DFT results

## YOs$_{2}$ (Fd$\bar{3}$m, cubic)
DFT-r2SCAN results
crystallographic density D$_{x}$: 14.51 g/cm^3
energy of cohesion: 7.02 eV atom⁻¹
DOS at the Fermi level: 1.045 per eV per atom

## LiBe2NbO4 (P63/mmc)
DFT-r2SCAN results
crystallographic density D$_{x}$: 4.52 g/cm^3
energy relative to competing phases: 100 meV/atom
energy of cohesion: 6.06 eV atom⁻¹

## Cd$_{15}$TaO$_{8}$Te$_{8}$ (P1, triclinic)
DFT-r2SCAN results
crystallographic density D$_{x}$: 6.44 g/cm^3
energy relative to competing phases: 262 meV/atom
energy of cohesion: 2.83 eV atom⁻¹
DOS at the Fermi level: 0.10 per eV per atom

## Ca2CdO3 (P-3m1)
DFT-r2SCAN results
crystallographic density D$_{x}$: 4.95 g/cm^3
energy relative to competing phases: 4 meV/atom
energy of cohesion: 4.86 eV atom⁻¹